Formula & Space group & Case & Theory & Result \\
\hline
Cu$_{4}$VSeCl$_{6}$ & F$\bar{4}$3m, cubic & - & r2SCAN+U & density 3.47 g cm⁻³; formation energy ΔE$_{cp}$ relative to the most competing phases 45 meV atom⁻¹; electronic density of states at the Fermi level N(E$_{F}$) 0.21 per eV per atom \\
TiGeO$_{4}$ & Cmmm, orthorhombic & (100)-oriented surface, 9.6-Å-thick slab & B3LYP & theoretical band gap 3.01 eV \\